We ran DFT-r2SCAN on Au4(SO4)Te (space group P2_13) and found that its formation energy from the elements is -0.48 eV atom⁻¹.
When the (110) facet of YRh2Si (space group Fm-3m) is calculated with DFT-r2SCAN, the surface energy σ is 0.78 J/m².